Calculations on Li$_4$Na$_2$CsB$_7$O$_{14}$ in P$\bar{1}$ with r2SCAN meta-GGA yield a mean Cs Bader volume of 37.3 Å³, a mean Na Bader volume of 8.5 Å³, a mean Li Bader volume of 3.1 Å³, a mean B Bader volume of 1.4 Å³ and a mean O Bader volume of 16.2 Å³.
Calculations on HfBa$_7$N$_6$ in Pbcn with r2SCAN meta-GGA yield a mean Ba Bader volume of 27.0 Å³, a mean Hf Bader volume of 13.1 Å³ and a mean N Bader volume of 20.5 Å³.